Computed values

Calculations on a thin film exposing the (010) face of chromium(III) oxide (~8 Å thick, outermost Cr replaced by Al) with DFT (PBEsol) yield an electron affinity of 4.14 eV.
With r2SCAN+rVV10, we obtain for the Sb4(P2Se6)3(10-4) surface (space group P21/c, no. 14) (Se-terminated, with Se and Se beneath, from the bulk band edges) a surface electron affinity of 4.26 eV.
With r2SCAN meta-GGA, we obtain for the Ba4TiRu3O12(01-12) surface (space group R-3m, no. 166) (BaO-terminated, with BaO beneath, from the bulk band edges) a surface electron affinity of 1.98 eV.
With DFT (PBEsol), we obtain for the (11-20) surface of GaAl3As3Sb (space group P3m1) (8.2 Å film) a surface electron affinity of 3.96 eV.
With HSE06 hybrid DFT, we obtain for the α-zinc orthovanadate(010) surface (terminated by half a layer of ZnO2, with VO2 beneath, from the bulk band edges) a surface electron affinity of 4.24 eV.
Calculations on the NaNbS2(10-10) surface (space group P63/mmc, no. 194) (terminated by half a layer of NaNb, with S beneath, from the bulk band edges) with r2SCAN meta-GGA yield a surface electron affinity of 2.28 eV.
Calculations on neutral Te_S (site 4 of 4) in a sheet of W2MoS4Te2 (27 atoms per supercell) with DFT (PBEsol) (remark: doubtful) yield an electron affinity of 3.34 eV.
Calculations on the (100) surface of BaSnSiSe4 (space group P21/m) (ending in 2 Se over Si, from the bulk band edges) with r2SCAN+rVV10 yield a surface electron affinity of 3.35 eV.